DFT results

crystal & symmetry & functional & sizes of spin moments without 4f moments (with spin-orbit coupling, Pa) [μB] \\
\hline
K3Ho3PaS8 & R-3m & r²SCAN+rVV10 & 0.87 \\